Simulation summary

r2SCAN+rVV10 gives Ca3Te2 in R-3m a L* (CIELAB colour) of 50, a CIELAB a* of 3, a b* of 3 and a chroma (C*ab) of 5.
r2SCAN predicts that tetragonal Al5 Ni2 Sc1 in I4/mmm has a zz component of the Sc electric-field-gradient tensor in its principal axis system of 0.23 ×10²¹ V/m², an asymmetry parameter of the electric field gradient at Sc of 0.00, a Sc quadrupolar coupling constant CQ (absolute value) of 1.22 MHz, a highest nuclear quadrupole resonance frequency of scandium of 0.262 MHz, a zz component of the Ni electric-field-gradient tensor in its principal axis system of -1.29 ×10²¹ V/m² and an asymmetry parameter of the electric field gradient at Ni of 0.00.
r2SCAN predicts that orthorhombic C2 Mo1 Y1 in Pnma has a L* (CIELAB colour) of 75, a CIELAB a* of 3, a b* of 1 and a chroma (C*ab) of 3.
GFN1-xTB (tight binding) gives tetragonal Ga2 In1 P3 in I-4m2 ((001) biaxial strain, ε∥ = +2.4%, ε⊥ = 0) a min. optical phonon freq. at Γ (imag. as negative) of 71.09 cm⁻¹.
rVV10 predicts that Zr2SSe3 in Pmm2 has a DOS near EF (about ±0.4 eV) of 0.419 states/eV per atom.
r2SCAN predicts that Li2CdSiSe2STe in Cm (+1.6% biaxial strain in the (001) plane) has a min. optical phonon freq. at Γ (imag. as negative) of 55.32 cm⁻¹, a relative permittivity εr (electronic contribution, averaged over directions) of 5.467 and a static refractive index n(0) averaged over directions of 2.338.
r2SCAN predicts that Ca2Ni6P5 in I4/mmm has a ħω_p (intraband, unscreened) of 4.08 eV, a minimum unscreened plasma energy over polarizations of 3.16 eV, a lowest plasmon energy of 19.00 eV, an αs (opaque sample) of 46 %, a visible light transmission (VLT) through a 10 nm film of 39 % and an energy width ΔE of the hyperbolic window of 0.00 eV.
r2SCAN+U predicts that monoclinic Co1 O6 Rh1 Sr3 in C2/c (remark: without LO-TO splitting) has a highest Γ-point phonon frequency of 625 cm⁻¹.
r2SCAN predicts that a W3Ir electrode on amorphous HfO2 (remark: a learned potential made the glass; this method failed a lab check: effective work function on HfO₂) has an effective work function of 4.027 eV.
r2SCAN gives triclinic N2 W1 Y1 in P-1 a bulk elastic modulus of 240 GPa.
r2SCAN shifted to the HSE06 gap gives monoclinic Ca2 K3 Nb1 O6 in C2/m a photon energy hν at the 1 per micron onset of direct absorption of 5.52 eV, a calculated absorption onset relative to the band gap of 0.29 eV, a photon energy hν at the 10 per micron onset of direct absorption of 5.60 eV, an α_direct at λ = 589 nm of 0.00 per μm and a limiting efficiency of a 0.5-micrometre-thick solar cell based on the direct absorption spectrum of 0.0 %.
HSE12s gives cubic Al1 Cu1 Ni1 Ti1 in F-43m (under biaxial strain of -0.5% in the (001) plane) a mean atomic volume of 13 Å³ per atom.